Simulation summary

With rev-vdW-DF2, we obtain for Ag3TaSSe3 [R3m] ((0001) biaxial strain, ε = -2.25%) a volume of 29 Å³/atom.
Calculations on K2FeNpO6 [Fm-3m] with r²SCAN+U yield a volume of 13 Å³/atom.